Within r2SCAN+rVV10, Cs6Br3ClF2 (space group No. 12) is found to have an energy above the ground-state hull of 67 meV atom⁻¹, a cohesive energy Ec of 3.34 eV per atom and a density of 4.06 g/cm³.
Within r2SCAN+U+rVV10, Fr2CuMnCl6 (space group No. 139) is found to have an energy above the ground-state hull of 17 meV atom⁻¹, a density of 4.88 g/cm³ and a formation energy E_f calculated with spin–orbit coupling (SOC) of -1.653 eV per atom.
TiSi2O6 (space group C2/c) was studied in DFT (r2SCAN), where its energy above the ground-state hull equals 24 meV atom⁻¹, its cohesive energy Ec equals 6.55 eV per atom and its density equals 3.17 g/cm³.
Within r2SCAN+rVV10, Bi2Sn3Te2S4 (space group No. 166) is found to have an energy above the ground-state hull of 55 meV atom⁻¹, a cohesive energy Ec of 3.37 eV per atom, a density of 6.32 g/cm³ and a formation energy E_f calculated with spin–orbit coupling (SOC) of -0.339 eV per atom.
Rb3KAg2Sb2 (space group No. 6) was studied in r2SCAN+rVV10, where its energy above the ground-state hull equals 3 meV atom⁻¹, its cohesive energy Ec equals 2.39 eV per atom, its density equals 4.35 g/cm³ and its formation energy E_f calculated with spin–orbit coupling (SOC) equals -0.467 eV per atom.
Na2BaThF8 (space group No. 5) was studied in DFT (r2SCAN), where its energy above the ground-state hull equals 13 meV atom⁻¹, its cohesive energy Ec equals 5.34 eV per atom, its density equals 4.83 g/cm³ and its formation energy E_f calculated with spin–orbit coupling (SOC) equals -3.911 eV per atom.
Rb8CmO6 (space group No. 2) was studied in r2SCAN+rVV10, where its energy above the ground-state hull equals 66 meV atom⁻¹, its cohesive energy Ec equals 3.38 eV per atom, its density equals 5.18 g/cm³, its total magnetic moment equals 6 μB per formula unit and its formation energy E_f calculated with spin–orbit coupling (SOC) equals -1.527 eV per atom.
Within r2SCAN+U, Cu5Mn2O10 (space group No. 2) is found to have an energy above the ground-state hull of 152 meV atom⁻¹ and a density of 4.90 g/cm³.